Calculated properties

compound	symmetry	system	method	remark	result
2H-WSe2	P63/mmc	Ta on W's site next to a vacancy of W	HSE06	at or just beyond a band edge in HSE06	transition level ε(+1/0) measured from the VBM -0.04 eV; transition level ε(+1/0) measured down from the CBM 1.48 eV
cubic La3Cu3Bi4	I-43d	substitutional Mg on the La site	r2SCAN+rVV10 with HSE06 band edges	-	transition level ε(0/-1) measured from the VBM 0.01 eV; transition level ε(0/-1) measured down from the CBM 0.52 eV
tetragonal disodium tetrasulfide (NaS2)	I-42d	substitutional P on the S site, Wyckoff 16e, x = 0.12, y = 0.65, z = 0.65	HSE06	-	transition level ε(+1/0) measured from the VBM 0.77 eV; transition level ε(+1/0) measured down from the CBM 2.32 eV; transition level ε(0/-1) measured from the VBM 1.34 eV; transition level ε(0/-1) measured down from the CBM 1.76 eV
monoclinic AgBi2Se3Cl	P2_1/m	substitutional O on the Cl site	HSE06	-	transition level ε(0/-1) measured from the VBM 0.00 eV; transition level ε(0/-1) measured down from the CBM 1.10 eV
rhombohedral CaSi(BO3)2	R-3	B-on-Si antisite defect	HSE06	-	transition level ε(+3/+2) measured from the VBM 0.57 eV; transition level ε(+3/+2) measured down from the CBM 7.28 eV; transition level ε(+2/+1) measured from the VBM 1.40 eV; transition level ε(+2/+1) measured down from the CBM 6.46 eV; transition level ε(+1/-1) measured from the VBM 2.24 eV; transition level ε(+1/-1) measured down from the CBM 5.61 eV
tetragonal Cd2SeS	P-4m2	substitutional In on the Cd site	r2SCAN+rVV10 with HSE06 band edges	-	transition level ε(+1/0) measured from the VBM 1.74 eV; transition level ε(+1/0) measured down from the CBM 0.02 eV
tetragonal AgGa3As2Se2	P-4m2	H interstitial defect	HSE06	-	transition level ε(+1/0) measured from the VBM 0.94 eV; transition level ε(+1/0) measured down from the CBM 0.00 eV
amorphous Si33.33O66.67	-	Br interstitial defect, site-averaged	r²SCAN	the same calculation in HSE06 failed its lab check; a learned potential made the glass	transition level ε(+1/0) measured from the VBM 0.84 eV; transition level ε(0/-1) measured from the VBM 3.04 eV
monoclinic benzenesulfonamide (C6H7NO2S)	Pc	vacancy on the O sublattice, 2a (0.67, 0.15, 0.26)	DD-RSH-CAM	-	transition level ε(+1/0) measured from the VBM 0.55 eV; transition level ε(+1/0) measured down from the CBM 6.04 eV
BiS2	C2/m	O on S's site, site 4i at 0.16 0 0.84	r2SCAN+rVV10 with HSE06 band edges	-	transition level ε(+4/0) measured from the VBM 0.17 eV; transition level ε(+4/0) measured down from the CBM 1.53 eV
Ba2AlNbO6	Fm-3m	interstitial O	HSE06	-	transition level ε(+2/+1) measured from the VBM 0.49 eV; transition level ε(+2/+1) measured down from the CBM 3.99 eV; transition level ε(+1/0) measured from the VBM 0.80 eV; transition level ε(+1/0) measured down from the CBM 3.69 eV; transition level ε(0/-2) measured from the VBM 3.55 eV; transition level ε(0/-2) measured down from the CBM 0.93 eV
α-trilithium borate	-	substitutional N on the O site, Wyckoff 4e, x = 0.14, y = 0.17, z = 0.72	r2SCAN with HSE06 band edges	-	transition level ε(0/-1) measured from the VBM 3.29 eV; transition level ε(0/-1) measured down from the CBM 3.98 eV
β-gallium sesquioxide	-	complex of substitutional C on the O site and a native Ga interstitial	PBE0	C_O–Ga_i(+6) may not be converged	transition level ε(+6/+3) measured from the VBM 2.00 eV
bixbyite dysprosium sesquioxide	-	substitutional B on the O site	r2SCAN with HSE06 band edges	further charges may be stable; 4f levels left out	transition level ε(+3/+2) measured from the VBM 3.46 eV; transition level ε(+3/+2) measured down from the CBM 2.03 eV; transition level ε(+2/0) measured from the VBM 4.07 eV; transition level ε(+2/0) measured down from the CBM 1.41 eV; transition level ε(0/-1) measured from the VBM 4.37 eV; transition level ε(0/-1) measured down from the CBM 1.12 eV
monoclinic Zn2Si2AsP3	C2	vacancy on the As sublattice	DD-RSH-CAM	-	transition level ε(+1/0) measured from the VBM 0.72 eV; transition level ε(+1/0) measured down from the CBM 1.22 eV; transition level ε(0/-1) measured from the VBM 1.08 eV; transition level ε(0/-1) measured down from the CBM 0.86 eV
4H-carborundum	P6_3mc	complex of a Si-on-C antisite defect and substitutional Ti on the Si site	HSE06	-	transition level ε(+3/+1) measured from the VBM 0.27 eV; transition level ε(+3/+1) measured down from the CBM 2.87 eV; transition level ε(+1/0) measured from the VBM 0.69 eV; transition level ε(+1/0) measured down from the CBM 2.45 eV; transition level ε(0/-1) measured from the VBM 2.92 eV; transition level ε(0/-1) measured down from the CBM 0.22 eV
AlVO4	C2/m	Cl on O's site, site 4i at 0.14 0 0.01	HSE06	further charges may be stable	transition level ε(+1/0) measured from the VBM 2.30 eV; transition level ε(+1/0) measured down from the CBM 1.57 eV
orthorhombic Sr2TaN3	Cmc2_1	substitutional Li on the Sr site	r2SCAN with HSE06 band edges	further charges may be stable	transition level ε(0/-1) measured from the VBM 0.74 eV; transition level ε(0/-1) measured down from the CBM 2.55 eV
tetragonal germanium(IV) oxide	-	complex of substitutional N on the O site and substitutional Si on the Ge site	r²SCAN	N_O–Si_Ge(+5) may not be converged; N_O–Si_Ge(+4) has rearranged away from the named sites	transition level ε(+5/+4) measured from the VBM -0.52 eV
CsK2Ho(PO4)2	P-3m1	K on Ho's site	r2SCAN with HSE06 band edges	further charges may be stable; 4f levels left out	transition level ε(-1/-2) measured from the VBM 2.35 eV; transition level ε(-1/-2) measured down from the CBM 4.45 eV
orthorhombic Cd2BeO3	Cmc2_1	native O interstitial	DD-RSH-CAM	-	transition level ε(+2/+1) measured from the VBM 0.36 eV; transition level ε(+2/+1) measured down from the CBM 2.74 eV; transition level ε(+1/0) measured from the VBM 1.32 eV; transition level ε(+1/0) measured down from the CBM 1.78 eV
cubic GeSi7	P-43m	vacancy on the Ge sublattice	r2SCAN with HSE06 band edges	-	transition level ε(+1/0) measured from the VBM 0.10 eV; transition level ε(+1/0) measured down from the CBM 0.86 eV; transition level ε(0/-1) measured from the VBM 0.75 eV; transition level ε(0/-1) measured down from the CBM 0.22 eV
monoclinic HfO2	P21/c	Mg on Hf's site next to Si on Hf's site	HSE06	some electrons of Mg_Hf–Si_Hf(-3) may be the host's own; some electrons of Mg_Hf–Si_Hf(-4) may be the host's own; Mg_Hf–Si_Hf(-4) may not be converged	transition level ε(-3/-4) measured from the VBM 5.61 eV; transition level ε(-3/-4) measured down from the CBM 0.08 eV
trigonal yttrium(III) fluoride (YF3)	P-3c1	vacancy on the F sublattice, Wyckoff position 12g (0.07, 0.37, 0.92)	r2SCAN with HSE06 band edges	further charges may be stable	transition level ε(+1/0) measured from the VBM 7.80 eV; transition level ε(+1/0) measured down from the CBM 2.22 eV; transition level ε(0/-1) measured from the VBM 7.96 eV; transition level ε(0/-1) measured down from the CBM 2.06 eV